Computed values

Ag5 Bi1 Se5 (space group C2/m); r2SCAN; formation energy from the elements -0.11 eV atom⁻¹
Bi3 O2 Sb1 Te4 (space group Cm); PBEsol; formation energy from the elements -0.45 eV atom⁻¹
Cl6 Cr1 In1 Sn1 (space group P312); r2SCAN+U+rVV10; formation energy from the elements -1.16 eV atom⁻¹
C1 N1 Re3 (space group R-3m); r2SCAN; formation energy from the elements -0.08 eV atom⁻¹
Hf1 Mn1 V1 (space group Amm2); r2SCAN; formation energy from the elements -0.13 eV atom⁻¹
Al1 La9 Sn2 (space group P4/mmm); r2SCAN; formation energy from the elements -0.44 eV atom⁻¹
Ag6 Lu1 Sb8 Sc5 (space group R3m), spin-unpolarized; r2SCAN+rVV10; formation energy from the elements -0.57 eV atom⁻¹
Ra$_{2}$LuCmO$_{6}$ (space group Fm-3m); r2SCAN; formation energy from the elements -3.04 eV atom⁻¹
Co1 Ru1 Sc2 (space group Fm-3m); SOGGA11; formation energy from the elements -0.44 eV atom⁻¹
Al7 Ca6 (space group R-3m); r2SCAN; formation energy from the elements -0.21 eV atom⁻¹
Cu3 Sb1 Te4 (space group I-42m); r2SCAN+rVV10; formation energy from the elements -0.06 eV atom⁻¹
ruthenium (Ru) (space group Fmm2); r2SCAN; formation energy from the elements 0.12 eV atom⁻¹
Fe14InGe (space group P4/mmm); r2SCAN; formation energy from the elements 0.09 eV atom⁻¹
Cu1 Ga1 Ge2 Y2 (space group Pmm2); r2SCAN; formation energy from the elements -0.78 eV atom⁻¹
C3 Hf4 Pb2 (space group P-6m2), spin-unpolarized; r2SCAN; formation energy from the elements -0.81 eV atom⁻¹
Ru2Ag3As5 (space group I4/mmm); r2SCAN+rVV10; formation energy from the elements 0.04 eV atom⁻¹
Mo1 Ni4 P1 (space group Pmma); r2SCAN; formation energy from the elements -0.24 eV atom⁻¹
Cl5 Na1 U1 (space group C2/c); r2SCAN+U; formation energy from the elements -2.06 eV atom⁻¹
C5 Si3 Ti1 W1 (space group P3m1); PET-OMat-S (machine-learned potential); formation energy from the elements 0.04 eV atom⁻¹
Sr4PbTe5 (space group I4/mmm); LAK (remark: doubtful: it includes the strain energy of another functional's geometry); formation energy from the elements -1.62 eV atom⁻¹
Cd2 Eu1 I6 (space group R-3m); r2SCAN+rVV10; formation energy from the elements -1.07 eV atom⁻¹
zincblende beryllium sulfide (space group F-43m); PBE+D3; formation energy from the elements -1.09 eV atom⁻¹ [lab value: formation enthalpy -56 kcal/mol (zincblende, 298.15 K, solution calorimetry)]
Cd1 Se1 Sn4 Te4 (space group R3m); r2SCAN; formation energy from the elements -0.32 eV atom⁻¹
Lu4Zn5Ge6 (space group Cmc21); r2SCAN; formation energy from the elements -0.55 eV atom⁻¹
Ni1 O5 Ra1 Y2 (space group Immm); r2SCAN+U; formation energy from the elements -3.09 eV atom⁻¹
Pb2NbO2(SeO3)2Cl (space group P21); optB88-vdW; formation energy from the elements -1.61 eV atom⁻¹
BaCuF6 (space group P-1); r2SCAN; formation energy from the elements -2.46 eV atom⁻¹
B36 C1 Li3 Si9 (space group R3m); r2SCAN; formation energy from the elements -0.12 eV atom⁻¹
kesterite copper zinc germanium selenide; HSE06; formation energy from the elements -0.50 eV atom⁻¹
As1 Sb2 Zr6 (space group Amm2); r2SCAN; formation energy from the elements -0.84 eV atom⁻¹
Cu1 Ge2 O5 (space group Pmma); r2SCAN; formation energy from the elements -1.49 eV atom⁻¹
Ag1 Bi1 F6 Li2 (space group R3); r2SCAN; formation energy from the elements -2.52 eV atom⁻¹